{"formula": "double perovskite Ba2YSbO6", "xc": "r2SCAN, harmonic, at constant volume", "harmonic heat capacity C_V at 298 K (r2SCAN) [J/(mol K)]": 204}
{"formula": "Ti2GeC MAX phase", "xc": "PBEsol, quasi-harmonic to first order, at constant pressure", "C_p at 300 K (PBEsol) [J/(mol K)]": 81.2}